DFT (r2SCAN) gives ScPdSn₄ (space group I4/mcm) a ρ × λ (worst axis) of 22.4 ×10⁻¹⁶ Ω m².